We ran r2SCAN+U on trigonal Zn2NiO3 in P-3m1, trigonal and found that its magnetisation with spins free to turn is 0.00 T and its lead of the lowest order, collinear or not, over parallel spins is 2 meV per magnetic atom.